Computed values

TiPdNiIn in F-43m was studied in MACE-MPA-0 (machine-learned potential), where its unit cell volume equals 251.1 Å³ and its number of atoms in the cell equals 16. TaNb3O8F4 in Pmm2 was studied in PET-MAD-S 1.6 (machine-learned potential), where its unit cell volume equals 243.4 Å³ and its number of formula units Z equals 1. SrLaI5 in C2/c was studied in DFT-r2SCAN, where its unit cell volume (Z = 4) equals 1116 Å³. Within DFT-PBEsol, SnRb$_2$Br$_5$Cl in I4mm, No. 107 is found to have a unit cell volume (18 atoms) of 588.4 Å³.